Calculated properties

r2SCAN run on Zn2GaPN4 (I-4) finished: θD from elastic constants = 666.5 K
r2SCAN with HSE06 band edges run on Nb2O2(SO4)3 (Pna21), Ni(Nb) center, Wyckoff position 4a (0.12, 0.62, 0.05) finished: number of unpaired electrons in the +1 charge state = 2, number of unpaired electrons in the 0 charge state = 3, number of unpaired electrons in the -1 charge state = 4, number of unpaired electrons in the -2 charge state = 3, number of unpaired electrons in the -3 charge state = 0.00, number of unpaired electrons in the -4 charge state = 1
r2SCAN run on HfVRh4Zn2 (P4/mmm) finished: interband ε2 at 3 eV = 23, interband ε2 at 5 eV = 9.8
r2SCAN with spin–orbit coupling run on Ag3P11 (Cm) (remark: The undoped crystal's own electrons and holes change the coefficient by 10 μV/K or more up to 10¹⁸ per cm³ at 900 K, and the second set's often at heavier doping and lower temperature too. Those values hang on the gap, and on giving electrons and holes the same relaxation time. r2SCAN usually makes a gap too narrow. HSE06 gives these bands a gap of 1.44 eV) finished: intrinsic thermopower at 600 K with a scattering rate proportional to the density of states = 741 uV/K, intrinsic thermopower at 900 K with a scattering rate proportional to the density of states = 496 uV/K
r2SCAN+rVV10 run on BaBi2O4 (C2/m), self-trapped hole finished: self-trapping energy EST = 0.50 eV, trap level above the valence band edge = 1.43 eV, lattice deformation energy = 0.93 eV, hopping energy barrier E_hop = 0.20 eV
r2SCAN run on strontium stannate (R-3) finished: distance to the convex hull = 64 meV atom⁻¹, cohesive energy per atom = 5.13 eV/atom, mass density = 5.74 g cm⁻³, formation energy E_f calculated with spin–orbit coupling (SOC) = -2.414 eV/atom; vs expt.: SrSnO3 (orthorhombic, Pnma): density = 6.56 g/cm³ (powder, X-ray density)
r2SCAN run on B2 PdIn finished: median phonon energy weighted by contribution to the resistivity at 77 K = 7.6 meV
r2SCAN+rVV10 run on Pnnm CrB4(100) on F-43m AlSb(110) finished: minimum distance across the interface d_min = 2.18 Å, interface dipole Δ = -0.76 eV